DFT results

Crystal, Symmetry, Theory, Maximum ρλ over the transport axes [×10⁻¹⁶ Ω m²]
Sr2Ag3ZnGe4, P-4m2, r2SCAN, 33.4
SrAu2Zn, R-3m, r2SCAN, 31.3